Computed values

r2SCAN meta-GGA gives H2V2O5 in C2/m a cell volume V of 166.2 Å³ and a number of atoms in the cell of 18.

r2SCAN meta-GGA gives triclinic Cs2 Li2 O4 Si1 in P-1, triclinic a cell volume of 315.4 Å³ and a number of atoms in the cell of 18.